When monoclinic Ba<sub>2</sub>SrIn<sub>2</sub>Bi<sub>4</sub> [C2/m] is calculated with r2SCAN+rVV10 (remark: metallic, and in good metals electrons carry most of the heat), the bulk over shear modulus is 1.98, the longitudinal sound speed is 2.61 km/s, the transverse sound speed is 1.43 km/s, the mean sound speed is 1.60 km/s, the Debye temperature is 144 K and the minimum lattice thermal conductivity is 0.28 W/(m K).
When MgZn7O8 [Cm] is calculated with DFT-r2SCAN (remark: signs depend on the cell's orientation), the piezoelectric stress coefficient (e11) is 1.32 C/m², the piezoelectric stress coefficient (e12) is -0.65 C/m², the piezoelectric stress coefficient (e13) is -0.64 C/m², the piezoelectric stress coefficient (e15) is 0.00 C/m², the piezoelectric stress coefficient (e24) is -0.01 C/m² and the piezoelectric stress coefficient (e26) is -0.49 C/m².
When monoclinic AgBiMoO<sub>5</sub> [C2/c] is calculated with DFT-r2SCAN, the field gradient Vzz (Mo) is -0.73 ×10²¹ V/m², the field gradient's asymmetry (Mo) is 0.63, the quadrupole coupling size (Mo) is 0.391 MHz and the highest NQR line (Mo) is 0.110 MHz.
We ran r2SCAN+rVV10 with HSE06 band edges on trigonal Si<sub>3</sub>N<sub>4</sub> (10-10) with a Pd<sub>4</sub>S (100) overlayer (remark: this method failed a lab check: a barrier's change between two metals on one substrate) and found that its electron barrier is 4.57 eV and its hole barrier is 1.57 eV.
When ZrTiC [C2/m] is calculated with DFT-r2SCAN, the energy of formation is -0.70 eV per atom.
When monoclinic Ba<sub>3</sub>Pd<sub>4</sub>In<sub>7</sub> [C2/m] is calculated with DFT-r2SCAN, the electrons per atom (filled shells, In 5p) is 2.2 and the band centre from the Fermi level (filled shells, In 5p) is -2.49 eV.
We ran r2SCAN+rVV10 on triclinic ScGaHfO<sub>5</sub> [P-1] and found that its density is 7.08 g/cm³, its energy above competing phases is 30 meV/atom and its cohesive energy is 6.84 eV/atom.
We ran DFT-r2SCAN on cubic Ag<sub>7</sub>Zn [Fm-3m] and found that its unscreened plasma energy of free electrons is 8.17 eV, its plasmonic quality −ε1/ε2 at 633 nm is 6.4, its sunlight absorbed by an opaque piece is 11 %, its daylight through a 10 nm film is 53 % and its mean interband ε2 from 800 to 2500 nm is 20.
We ran DFT-r2SCAN on hexagonal ordered ZrSb<sub>0.5</sub>As<sub>0.5</sub> [P6<sub>3</sub>/mmc] and found that its permittivity at 633 nm (ε1) is 3.9 and its permittivity at 633 nm (ε2) is 17.
When monoclinic ordered MgSn<sub>0.5</sub>Ge<sub>0.5</sub>O<sub>3</sub> [C2/m] is calculated with DFT-r2SCAN, the calculated smallest direct gap is 3.202 eV.
When P on S's site in HP2-SiS2 [P21/c] (site 4e at 0.41 0.14 0.58) is calculated with r2SCAN with HSE06 band edges, the zero phonon line (hole capture at charge -1) is 2.20 eV, the relaxation energy (hole capture at charge -1) is 0.38 eV, the mean phonon energy (hole capture at charge -1) is 59 meV, the lower bound on the Huang Rhys factor (hole capture at charge -1) is 6.4, the classical barrier to nonradiative capture (hole capture at charge -1) is 2.19 eV and the emission peak if radiative (hole capture at charge -1) is 1.82 eV.
We ran DFT-r2SCAN on Tl2Al2O(PO4)2 [P-1] and found that its mean Bader charge (Tl) is 0.83 e, its mean Bader charge (Al) is 2.59 e, its mean Bader charge (P) is 3.89 e and its mean Bader charge (O) is -1.62 e.